According to r2SCAN50, ordered Ba0.5Ca0.5MoO4 (space group I-4) has a strong-absorption onset (α = 10 μm⁻¹) of 8.655 eV, an optical reflectivity at a wavelength of 589 nm of 8.261 %, a n at 589 nm of 1.807, a k at 589 nm of 0.000, a n at 193 nm of 2.019 and a k at 193 nm of 0.000.

According to r²SCAN, ScTiCu4Al2 (space group P4/mmm) has a ρph(300 K) in the ab plane of 12.91 μΩ-cm, a c-axis resistivity due to electron-phonon scattering at 300 K of 13.01 μΩ-cm, an electron-phonon coupling constant λ of 0.195 and an average distance an electron travels between collisions at 300 K of 13.35 nm.

According to r2SCAN+D3(BJ)+SOC, Ag3GeS4 (space group I-42m) has a D(E) averaged from about 0.4 eV below to about 0.4 eV above EF of 0.530 states/eV per atom.

At the r²SCAN level, Sn2MoTi3 (space group Cmmm) shows an electric field gradient Vzz at Mo of -1.02 ×10²¹ V/m², a Mo quadrupolar asymmetry parameter ηQ of 0.05, an abs(CQ) for Mo of 0.544 MHz, a highest-frequency Mo NQR line of 0.163 MHz, an electric field gradient Vzz at Sn of -4.78 ×10²¹ V/m² and a Sn quadrupolar asymmetry parameter ηQ of 0.62.